[r2SCAN meta-GGA] Ba10SrCa6 in C2/m: calculated Eg = 0.00 eV
[HSE06 hybrid DFT] LaWO4Br in C2/m: calculated Eg = 3.75 eV
[HISS+SOC] Ta2SiB in P63/mmc: calculated Eg = 0.00 eV
[HSE06 hybrid DFT] K3Ce3CdS8 in C2/m: calculated Eg = 1.39 eV
[GGA-PBEsol] CaZn4Se4Te in Imm2, [100], [010] shear strain component = +4.5%: calculated Eg = 0.95 eV
[r2SCAN meta-GGA] MgRh2CuB in P4/mmm: calculated Eg = 0.00 eV
[HSE06 hybrid DFT] CdAs2 in P21/c: calculated Eg = 0.64 eV; vs measured: CdAs2 (tetragonal, I4122): band gap = 1.0 eV
[MN15-L] MgZrIrCo in F-43m, +3% biaxial strain in the (110) plane: calculated Eg = 0.00 eV
[HSE06 hybrid DFT] Mo0.381Cr0.619Si2 in P6222, disordered solid solution: calculated Eg = 1.15 eV
[GW (G0W0@r²SCAN)] PbMg2CdTeSSe2 in P1: calculated Eg = 2.73 eV
[DD-r²SCANH with spin-orbit coupling] CuPN2 in I-42d: calculated Eg = 3.53 eV
[r2SCAN meta-GGA] FeCu3 in P4/mmm: calculated Eg = 0.00 eV
[HSE06 hybrid DFT] thortveitite-type Mg2P2O7: calculated Eg = 7.50 eV
[r2SCAN meta-GGA] Cs2NaNbSe4 in I-42m: calculated Eg = 2.10 eV
[GGA-PBEsol] RaPtCl6 in R-3m: calculated Eg = 1.46 eV
[G0W0 with spin-orbit coupling] Tl2CdGeTe4 in I-42m: calculated Eg = 0.85 eV
[HSE06 hybrid DFT] ordered ScSe0.8S0.2 in Immm, (010) surface plane, 10.7 Å thick: calculated Eg = 0.00 eV
[HSE06 hybrid DFT] C24H42Br2N2S2Si2 in P-1: calculated Eg = 3.42 eV
[r2SCAN meta-GGA] TlBa3IrO6 in R-3c: calculated Eg = 0.55 eV
[vdW-DF-cx] rhombohedral BiFeO3 in R3c: calculated Eg = 0.90 eV
[DFT-LDA] 2H-TaS2 in P63/mmc, uniaxial strain ε = -1.5% along [1-100]: calculated Eg = 0.00 eV
[HSE06 hybrid DFT] wurtzite LaN: calculated Eg = 2.17 eV
[r2SCAN meta-GGA] Al7P6Sb in Cm, uniaxial strain ε = +1.5% along [010]: calculated Eg = 0.97 eV
[HSE06 hybrid DFT] Sr4Al6O12(SO4) in I-43m: calculated Eg = 5.71 eV